Computed values

1. P2/c ScTaO4(110)/Ia-3 Y2O3(110): r²SCAN+rVV10 with HSE06 band edges valence offset (film less substrate) -0.0916 eV, conduction offset (film less substrate) 0.0226 eV
2. P63mc BeO(10-10)/I4/mcm Ba3TiS5(001): r²SCAN+rVV10 with HSE06 band edges valence offset (film less substrate) -4.04 eV, conduction offset (film less substrate) 3.35 eV
3. I-42d AgInSe2(101) on P-3m1 La2O2Se(0001), fit 2: r²SCAN+rVV10 with HSE06 band edges valence offset (film less substrate) 0.226 eV, conduction offset (film less substrate) -2.15 eV
4. Cmcm Ta3N5(110)/I41/a CaWO4(001): r²SCAN+rVV10 with HSE06 band edges valence offset (film less substrate) 2.87 eV, conduction offset (film less substrate) -0.48 eV